At the HSE06 + spin-orbit coupling level, hole carriers in barium yttrium oxide (Cmcm) shows a S (900 K, doping 1e+18 cm⁻³) of 851 μV K⁻¹, a S (900 K, doping 1e+19 cm⁻³) of 653 μV K⁻¹, a S (900 K, doping 1e+20 cm⁻³) of 455 μV K⁻¹ and a S (900 K, doping 1e+21 cm⁻³) of 256 μV K⁻¹.
At the DFT (r2SCAN) level, Ta6Zn7 (R-3m) shows a Drude plasma energy ħΩ_p of 2.39 eV, a root-mean-square Fermi velocity of 3.29 ×10⁵ m/s, a product of electrical resistivity ρ and carrier mean free path λ of 30.8 ×10⁻¹⁶ Ω m², a minimum unscreened plasma frequency of 2.04 eV, a Drude plasma energy (maximum over directions) of 2.98 eV and a resistivity scaling figure of merit ρλ for the best axis of 22.3 ×10⁻¹⁶ Ω m².